Calculated properties

formula & case & theory & avg. NN distance r$_{NN}$ [Å] & minimum first-shell distance around Cu [Å] & maximum first-shell bond length around copper [Å] \\
\hline
fcc copper & sheared by +5.4% between the [001] and [110] axes & DFT (r2SCAN) & 2.482 & 2.482 & 2.578 \\